Computed values

According to SevenNet-l3i5 (machine-learned potential), Sn$_{2}$Bi$_{2}$Te$_{5}$ (Cm, #8) has a volume of the conventional unit cell (18 atoms) of 652.8 Å³ and a volume per atom of 36.27 Å³.
At the r2SCAN+D3(BJ) level, NaRbAu$_{2}$ (P4/mmm, #123) shows a volume of the conventional unit cell of 104.6 Å³ and a number of formula units Z of 1.